Simulation summary

CaGeWO6 [P-31c] by r2SCAN meta-GGA → entropy of lattice vibrations at 50 K 13.5 J/(mol K), entropy of lattice vibrations at 100 K 43.2 J/(mol K), entropy of lattice vibrations at 200 K 108.0 J/(mol K), entropy of lattice vibrations at 298 K 166.5 J/(mol K), entropy of lattice vibrations at 600 K 297.9 J/(mol K), entropy of lattice vibrations at 1000 K 406.8 J/(mol K)
ordered In₀.₅Ga₀.₅P₀.₅As₀.₅ [P3m1] by GGA-PBEsol → standard entropy at 298.15 K 66.04 J/(mol K)
HfFeIrAl [F4̄3m] by r2SCAN meta-GGA → entropy of lattice vibrations at 50 K 6.8 J/(mol K), entropy of lattice vibrations at 100 K 30.0 J/(mol K), entropy of lattice vibrations at 200 K 77.2 J/(mol K), entropy of lattice vibrations at 298 K 112.0 J/(mol K), entropy of lattice vibrations at 600 K 178.4 J/(mol K), entropy of lattice vibrations at 1000 K 228.8 J/(mol K)
wolframite InTaO₄ [P2/c] by r2SCAN meta-GGA → lowest zone-center optical phonon frequency (negative if imaginary) 108.8 1/cm, isotropically averaged linear thermal expansion coefficient (TEC) at 300 K 3.849 ppm/°C, overall Grueneisen parameter (T = 300 K) 0.850, Cp at 300 K 113.52 J/(mol K), standard entropy at 298.15 K 114.54 J/(mol K)
MgCd₂Se₃ [P3̄m1] by r2SCAN meta-GGA → standard entropy at 298.15 K 248.82 J/(mol K)
IrPdSb₆ [C2/m] by r2SCAN+rVV10 → E above hull 42 meV/atom, cohesive energy 3.89 eV atom⁻¹, total DOS at the Fermi energy 0.41 per eV per atom, bare electronic specific heat coefficient γ 7.84 mJ/(mol K²), mass density 8.29 g/cm^3, spin-orbit-corrected formation energy per atom -0.277 eV atom⁻¹
VPd₅ [Amm2] by r2SCAN meta-GGA → E above hull 42 meV/atom, cohesive energy 4.38 eV atom⁻¹, total DOS at the Fermi energy 0.89 per eV per atom, bare electronic specific heat coefficient γ 12.54 mJ/(mol K²), mass density 10.97 g/cm^3
AuIn2 with Sb on 3 of 14 In sites by r2SCAN meta-GGA → ΔV/V on formation from the elements 0.682 %, formation energy relative to the pure elements -0.225 eV/atom, energy relative to the lowest-energy decomposition products 0.035 eV/atom